With DFT (r2SCAN), we obtain for tetragonal Mg2Au2Sn (P4/mbm, tetragonal) a unit cell volume (Z = 2) of 195.0 Å³ and a volume per atom of 19.50 Å³.
With PET-OMat-S (machine-learned potential), we obtain for tetragonal AlInN2 (P-4m2, tetragonal) a unit cell volume of 52.48 Å³ and a number of formula units Z of 1.
Calculations on hexagonal Hf3V2Si3 (P63/mcm, hexagonal) with DFT (r2SCAN) yield a unit cell volume (Z = 2) of 257.0 Å³.
Calculations on tetragonal SrMg2Zn2 (I4/mmm, tetragonal) with DFT (PBEsol) yield a unit cell volume of 234.5 Å³ and a number of formula units Z of 2.
Calculations on orthorhombic InGa3Sb4 (Amm2, orthorhombic) with SevenNet-0 (machine-learned potential) yield a unit cell volume of 506.5 Å³, a number of atoms in the cell of 16 and a volume per atom of 31.66 Å³.
Calculations on orthorhombic NbVMoSi (Ama2, orthorhombic) with DFT (r2SCAN) yield a unit cell volume (16 atoms) of 234.0 Å³.
Calculations on tetragonal Pb2TiRuO6 (P4/mmm, tetragonal) with PET-OMat-S (machine-learned potential) yield a unit cell volume of 125.4 Å³ and a number of atoms in the cell of 10.
Calculations on trigonal Al2Si2O7 (P-31m, trigonal) with hybrid DFT (HSE06) yield a unit cell volume of 122.5 Å³ and a number of atoms in the cell of 11.